Simulation summary

We ran r²SCAN on monoclinic AgC5N6H3 [P21/c] (uniaxially strained by -1.2% along [001]) (remark: without LO-TO splitting) and found that its highest Γ-point phonon frequency is 3196 1/cm. When CsBiSTe [R3m] is calculated with r²SCAN+SOC (remark: doubtful), the harmonic mean of the directional hole effective masses is 0.368 m₀. When tetragonal Nb2CrPt9 [P4/mmm] is calculated with r²SCAN+SOC, the orbital contribution to the Cr magnetic moment with spins oriented along the c axis is 0.054 Bohr magnetons. We ran r²SCAN on cubic PdTi4S8 [F-43m] and found that its cell volume per atom is 19.3 Å³ per atom. We ran r²SCAN on monoclinic Sc4BiSbSe2 [P2/m] and found that its Fermi-level DOS including spin-orbit effects is 0.50 per eV per atom. We ran r²SCAN+U on triclinic Zn3V4(PO4)6 [P-1] and found that its distance to the convex hull is 0.0 meV atom⁻¹ and its mass per unit volume is 3.95 g/cc. When the (110) surface of Ta5Sb4 [I4/m] (ending in Sb over Ta) is calculated with r²SCAN, the mean of the two principal surface stresses (tension positive) is 0.0 N/m. We ran HSE on BeBrF [P21/c] and found that its computed band gap is 6.86 eV. When monoclinic CaAu7In2Si2 [C2/m] is calculated with r²SCAN, the ΔH_f is -0.24 eV per atom. We ran r²SCAN+rVV10 on the TiGe2 (111) [Fddd]/Ta2N (10-10) [P-31m] interface and found that its work per unit area to separate the interface into two free surfaces is 3.18 J m-2, its shortest nearest-neighbour distance across the interface is 2.16 angstrom and its CPD is 0.23 eV. When monoclinic La3SbS6 [P21] is calculated with r²SCAN+rVV10, the shear modulus of elasticity is 21 GPa and the E-modulus is 55 GPa. We ran r²SCAN+rVV10 on the Mo3B2 (100) [P4/mbm]/TlBr (110) [Pm-3m] interface (remark: this method failed a lab check: work of separation) and found that its work per unit area to separate the interface into two free surfaces is 1.66 J m-2. We ran r²SCAN on orthorhombic CaScSn2 [Amm2] and found that its Ca 3d PDOS at E_F (states/eV/Ca atom) is 0.49, its Sc 3d PDOS at E_F (states/eV/Sc atom) is 1.33, its Sn 5s PDOS at E_F (states/eV/Sn atom) is 0.015 and its Sn 5p PDOS at E_F (states/eV/Sn atom) is 0.36. We ran r²SCAN on Y8Ge5P [I-4] and found that its DOS at the Fermi level is 0.76 per eV per atom. When a Mg atom occupying a Si lattice site (Mg_Si) in zinc blende Ge0.5Si0.5 (optimal growth conditions for forming the defect) is calculated with r²SCAN with HSE06 band edges, the formation energy with the Fermi level at midgap is 2.31 eV. When hexagonal Zr3Ru3Ge2B [P-62m] is calculated with r²SCAN, the real relative permittivity (n² − k²) at 633 nm is 14 and the imaginary relative permittivity (2nk) at 633 nm is 30. We ran r²SCAN on hexagonal CaPtBi [P63mc] and found that its first-neighbor distance r(Pt–Bi) is 2.82 angstrom and its first-neighbor distance r(Ca–Pt) is 3.05 angstrom. We ran r²SCAN+rVV10 on the TbMg (100) [Pm-3m]/PtSn (10-10) [P63/mmc] interface and found that its work per unit area to separate the interface into two free surfaces is 2.98 J m-2, its shortest nearest-neighbour distance across the interface is 2.72 angstrom and its CPD is -1.61 eV. We ran r²SCAN+rVV10 on trigonal La3N2 [P-3m1] and found that its elastic modulus c11 is 130 GPa, its elastic modulus c12 is 46.4 GPa, its elastic modulus c13 is 29.3 GPa and its elastic modulus c33 is 98.9 GPa. When bilayer iridate Sr3Ir2O7 [I4/mmm] is calculated with r²SCAN, the Sr 4d PDOS at E_F (states/eV/Sr atom) is 0.054, the Ir 5d PDOS at E_F (states/eV/Ir atom) is 1.21 and the O 2p PDOS at E_F (states/eV/O atom) is 0.22. When hexagonal Mo4GaGeC2 [P-6m2] is calculated with r²SCAN, the average QTAIM charge of Mo is 0.93 e, the average QTAIM charge of Ga is -0.27 e, the average QTAIM charge of Ge is -0.48 e and the average QTAIM charge of C is -1.48 e. When amorphous Sn52Ga24Zn24 oxide is calculated with r²SCAN with HSE06's shift (remark: a learned potential made the glass), the index of refraction (n) for 633 nm light is 2.031. We ran r²SCAN+rVV10 on rhombohedral Ba2RhZn [R3m] and found that its electric field gradient (EFG) V_zz at rhodium nuclei is 7.07 ×10²¹ V/m², its EFG asymmetry parameter η at the Rh site is 0.00, its electric field gradient (EFG) V_zz at zinc nuclei is 8.32 ×10²¹ V/m², its EFG asymmetry parameter η at the Zn site is 0.00, its Zn quadrupolar coupling constant C_Q (absolute value) is 24.5 MHz and its highest zero-field quadrupole resonance frequency of the Zn nuclei is 7.36 MHz. When a Ga–vacancy defect pair (Ga_In–V_In) in bixbyite In2O3 is calculated with PBE0 (remark: the host may rearrange around Ga_In–v_In(+1); the host may rearrange around v_In(+1)), the binding energy E_b (Ga_In^0 + V_In^+ -> (Ga_In-V_In)^+, isolated defects minus complex) is 0.43 eV. We ran r²SCAN on orthorhombic CaScGa2 [Amm2] and found that its electric field gradient (EFG) V_zz at calcium nuclei is -1.33 ×10²¹ V/m², its EFG asymmetry parameter η at the Ca site is 0.69, its Ca quadrupolar coupling constant C_Q (absolute value) is 1.31 MHz, its highest zero-field quadrupole resonance frequency of the Ca nuclei is 0.267 MHz, its electric field gradient (EFG) V_zz at scandium nuclei is -1.00 ×10²¹ V/m² and its EFG asymmetry parameter η at the Sc site is 0.59. When zavaritskite (BiOF) is calculated with r²SCAN, the vib. free energy (50 K) is 38 meV atom⁻¹, the vib. free energy (100 K) is 35 meV atom⁻¹, the vib. free energy (200 K) is 17 meV atom⁻¹, the vib. free energy (298 K) is -11 meV atom⁻¹, the vib. free energy (600 K) is -137 meV atom⁻¹ and the vib. free energy (1000 K) is -363 meV atom⁻¹. We ran r²SCAN on tetragonal Ca2CoAl4Ge2 [I4/mmm] and found that its T_c (μ* = 0.10) is 0.00 K and its T_c (μ* = 0.16) is 0.00 K. We ran r²SCAN+SOC on tetragonal ordered Mg0.25Hg0.25Zn0.5Se [I-42m] and found that its undoped Seebeck coefficient at 900 K is -555 μV/K. When hexagonal Zr3PtNiAgAl3 [P-6] is calculated with GGA-PBEsol, the lowest ω_opt(Γ) (< 0 if imaginary) is 101.3 1/cm. When orthorhombic V3CrNi8 [Fmmm] (double counting: fixed, bands: r2scan, kelvin: 600) is calculated with r²SCAN+DMFT at 600 K with a fixed double counting, paramagnetic, the DMFT spectral gap in the paramagnetic state is 0.0 eV, the DMFT mass enhancement is 1.35, the DMFT electronic specific heat coefficient per formula unit is 29.5 mJ/(mol K²), the largest dynamically screened local magnetic moment along a single axis in the paramagnetic phase (DMFT) is 0.44 Bohr magnetons and the largest equal-time local moment along one axis in DMFT is 2.09 Bohr magnetons. We ran r²SCAN on FeZn5 [Cm] and found that its intraband plasma frequency is 6.06 eV, its root-mean-square Fermi velocity is 7.03 ×10⁵ m/s, its interconnect figure of merit ρλ is 12.7 ×10⁻¹⁶ Ω m², its ω_p,min is 5.79 eV, its Drude plasma energy (maximum over directions) is 6.31 eV and its resistivity scaling figure of merit ρλ for the best axis is 10.9 ×10⁻¹⁶ Ω m². When orthorhombic YMo2N3 [Immm] is calculated with r²SCAN, the mass per unit volume is 7.78 g/cc, the energy above the convex hull of competing phases is 140 meV atom⁻¹, the cohesion energy is 5.87 eV per atom and the electronic density of states at the Fermi level N(E_F) is 0.34 per eV per atom.